compound; symmetry; theory; result
tetragonal CrWO₆; P4/mmm; PET-OMat-S (machine-learned potential); conventional cell volume (Z = 1) 109.9 Å³
C; R-3; RPBE; "volume of the unit cell (hexagonal axes) 137.7 Å³; number of atoms in the cell 24"
tetragonal FeCsF₄; P4/nmm; r2SCAN+U; "conventional cell volume (24 atoms) 399.6 Å³; volume per atom 16.65 Å³"
Sc5Bi4Te; I4/m; DFT (PBEsol); "unit cell volume 516.3 Å³; number of formula units Z 2"
Sn3Ge; C2/c; DFT (PBEsol); "volume of the unit cell 396.5 Å³; number of atoms in the cell 16; volume per atom 24.78 Å³"
orthorhombic DyAsS; Pnma; r2SCAN meta-GGA; unit cell volume (Z = 4) 248.0 Å³
TiPtSi2; Pmn21; PET-OMAD-S (machine-learned potential); cell volume (Z = 2) 120.9 Å³
trigonal VPbKO₄; P3̄m1; r2SCAN meta-GGA; "volume of the conventional unit cell 227.9 Å³; number of formula units Z 2"